Computed values

According to PBEsol, harmonic, LiLaTiO4 (space group I-4) has an edge ratio ν_high/ν_low of the lowest-frequency vibrational band gap calculated with PBEsol (1 if no gap opens) of 1.13, a zero-point vibrational energy calculated with PBEsol of 67.2 meV per atom and a vibrational entropy at 298 K (PBEsol) of 141.4 J/(mol K).
At the GGA-PBEsol level, Be2AlRh3 (space group P-3m1, No. 164) shows a mean linear thermal expansivity at 300 K of 8.532 ppm/K, an average Grüneisen parameter at 300 K of 1.810, a constant-pressure heat capacity (Cp) at 300 K of 130.26 J/(mol K) and a 298.15 K entropy of 136.80 J/(mol K).
According to PET-OMAD-S (machine-learned potential), LiF (space group Fm-3m) has a mean linear thermal expansivity at 300 K of 33.54 ppm/K, an average Grüneisen parameter at 300 K of 1.896, a constant-pressure heat capacity (Cp) at 300 K of 42.96 J/(mol K) and a 298.15 K entropy of 35.86 J/(mol K). When it is measured, the linear thermal expansion coefficient is 37 10⁻⁶/K (273 to 373 K), the Grüneisen parameter is 1.64 (rock-salt, thermodynamic, from thermal expansion, compressibility and specific heat), the heat capacity is 10.04 cal/(mol K) (298 K) and the standard entropy is 35.9 J/(mol K) (cubic, 298 K).
According to PET-OMat, harmonic (on a structure that the potential relaxed and DFT didn't), Lu5YCr2O12 (space group P1) (element: Cr) has an upper-to-lower edge frequency ratio of the lowest phonon band gap (machine-learning potential, 1 if no gap) of 1.05, an EZP (ML potential) of 61.2 meV per atom, a vibrational contribution to the entropy at T = 298 K (ML potential) of 406 J/(mol K), a constant-volume heat capacity CV at 298 K (MLIP, harmonic approximation) of 396 J/(mol K), a MLIP-predicted mean chromium phonon frequency of 306 cm⁻¹ and an rms displacement of Cr along one axis at 298 K from a machine-learned potential of 0.059 Å.